crystal, space group, theory, threshold energy for direct absorption of 1 per micrometer [eV], computed onset–gap separation (E_onset − E_gap) [eV], threshold energy for direct absorption of 10 per micrometer [eV], direct absorption coefficient at 589 nm [per μm], limiting efficiency of a 0.5-micrometre-thick solar cell based on the direct absorption spectrum [%]
La3NpO8, Cmcm, r2SCAN shifted to the HSE06 gap, 2.99, 0.18, 4.03, 0.00, 4.2
BaSi(PO4)2, C2/m, r2SCAN shifted to the HSE06 gap, 8.07, 0.68, 9.14, 0.00, 0.0
C16H13NO5S2Se, P21, r2SCAN+rVV10 shifted to the HSE06 gap, 3.80, 0.08, 3.84, 0.00, 0.2
CsPN2, C2/c, r2SCAN shifted to the HSE06 gap, 5.23, 0.52, 6.49, 0.00, 0.0